Ti2SSeTe2 (Pm, No. 6); optB88-vdW; lowest zone-center optical phonon frequency (negative if imaginary): 93.17 cm-1
Sr2Mg2PdPtSi4 (C222, No. 21), (100) plane strained biaxially by +0.75%; DFT-r2SCAN; lowest zone-center optical phonon frequency (negative if imaginary): 77.34 cm-1
fluorite-type BaBr2 (Fm-3m, No. 225); PET-OMAD-S (machine-learned potential); lowest zone-center optical phonon frequency (negative if imaginary): 91.79 cm-1
TaNi5 (Cmmm, No. 65), (001) plane strained biaxially by -2.25%; DFT-r2SCAN; lowest zone-center optical phonon frequency (negative if imaginary): 148.2 cm-1
CaAl2C2 (P-3m1); DFT (LDA); lowest zone-center optical phonon frequency (negative if imaginary): 206.6 cm-1
TaW4 (I4/mmm, No. 139); EAM (force field); lowest zone-center optical phonon frequency (negative if imaginary): 103.5 cm-1
Rb3CuI2 (Immm, No. 71), (001) plane strained biaxially by +0.5%; DFT-HSE06; lowest zone-center optical phonon frequency (negative if imaginary): 36.85 cm-1
AuMgCu2 (P4/mmm, No. 123); DFT-HSE06; lowest zone-center optical phonon frequency (negative if imaginary): 111.8 cm-1